First-principles data

- tetragonal ordered MgS0.8Te0.2 (I-4m2, no. 119): HISS lowest zone-center optical phonon frequency (negative if imaginary) 55.00 cm⁻¹
- wollastonite-type CaGeO3: Boltzmann equation in r2SCAN proportion of κL due to wave-like phonon tunnelling at room temperature (Boltzmann equation, r2SCAN) 20.98 %, highest-to-lowest directional ratio of lattice thermal conductivity κl at room temperature obtained by solving the BTE with r2SCAN force constants 1.38, smallest principal value of the lattice thermal conductivity tensor at room temperature from the Boltzmann transport equation with r²SCAN 2.27 W m-1 K-1, r2SCAN BTE mode-averaged phonon linewidth normalized by frequency at room temperature 3.95 %, Tr(κL)/3 (r2SCAN, T = 300 K) 2.76 W m-1 K-1
- tetragonal InPd6V (P4/mmm, no. 123), under 2.5 GPa pressure: r2SCAN+D3(BJ) V/N 14.8 Å³/atom
- orthorhombic In2CaS4 (Cccm, no. 66): r²SCAN electric field gradient (EFG) Vzz at calcium nuclei -1.32 ×10²¹ V/m², electric field gradient asymmetry η at the calcium nucleus 0.39, magnitude of e²qQ/h at the Ca site 1.30 MHz, highest ν_NQR(Ca) 0.274 MHz, electric field gradient (EFG) Vzz at indium nuclei -10.9 ×10²¹ V/m², electric field gradient asymmetry η at the indium nucleus 0.66
- Ba2Pt6GaSn (C2/m): r²SCAN elastic constant C11 134 GPa, elastic constant C12 77.8 GPa, elastic constant C13 74.8 GPa, elastic constant C22 151 GPa, elastic constant C23 69.9 GPa, elastic constant C33 147 GPa
- monoclinic Nb2CuTe4 (Pm, no. 6): r²SCAN mean imaginary part of the interband dielectric function from 800 to 2500 nm 17
- rhombohedral Y8As3NSe4 (R-3m, no. 166): r²SCAN n(N 2p) per atom summed over filled states 4.2, centre of gravity of the occupied N 2p states with respect to the Fermi energy -3.72 eV, n(Se 4p) per atom summed over filled states 4.7, centre of gravity of the occupied Se 4p states with respect to the Fermi energy -4.67 eV
- rhombohedral Zr3O2(10-11) (R-3c, no. 167), 11.5 Å thick film: MS-PBEl calculated band gap 0.00 eV